ZnAl2O4 spinel [Fd-3m], Ru substituting for Zn, 1 in 4; HSE; theoretical max. energy gap near E_F 2.188 eV; theoretical HOMO-LUMO gap 2.188 eV; total spin moment m_s of the cell 4 μ_B; maximum spin magnetic moment on a single atom 2.715 μ_B
Cd2SnBr6 [C2/m], neutral vacancy on the Br sublattice (next to 1 Cd and 2 Sn), calculated in a cell of 36 atoms; revPBE0 (remark: doubtful); theoretical max. energy gap near E_F 1.640 eV